Simulation summary

Formula & Space group & Functional & Remark & Result \\
\hline
NbTiO4 & I-4m2 & GGA-PBEsol & doubtful: it relaxed to a cell whose proportions differ from the given one's by over 8% & magnetic moment 0.55 μB per formula unit \\
BiSbO3 & P21/c & r2SCAN meta-GGA & - & total spin moment 0.00 μB/formula unit \\
Al2In4Pt5 & P3m1 & r2SCAN meta-GGA & - & total magnetic moment 0.00 μB/formula unit \\
Ga2Zn2SrBa & P-3m1 & r2SCAN meta-GGA & - & total magnetic moment per formula unit 0.00 μB \\
Co4Fe3Ge2 & P-3m1 & GGA-PBEsol & - & total spin moment 12.49 μB/formula unit \\
PtNi4Fe3 & I4/mmm & GGA-PBE & another spin order may be lower & net magnetic moment 11.20 μB/formula unit \\
SrMnOsO4 & I4mm & GGA-PBE & another spin order may be lower & total spin moment 4.89 μB/formula unit \\
LiMg2MnH6 & Fm-3m & r2SCAN meta-GGA & - & magnetic moment 0.00 μB/formula unit \\
MnBO3 & C2/c & r²SCAN+U & - & magnetic moment 4.0 μB per formula unit \\
AlIn2AsSe3 & P2221 & r²SCAN+rVV10 & - & net magnetisation per formula unit 0.00 Bohr magnetons \\
TiGa2AlP4 & Pm & DFT-LDA & - & magnetic moment per formula unit 0.00 μB \\
Cs2AsSe2 & C2/m & HSE06+D3 & - & magnetic moment 0.00 μB/formula unit \\